Simulation summary

HfO2–Mn3Nb interface by r2SCAN meta-GGA (remark: a learned potential made the glass) → work function of the parted electrode 3.899 eV, unrelaxed work of separation 3.137 J/m²
Al2O3–Sb3Ir interface by r2SCAN meta-GGA (remark: a learned potential made the glass) → work function of the parted electrode 4.466 eV, unrelaxed work of separation 0.202 J/m²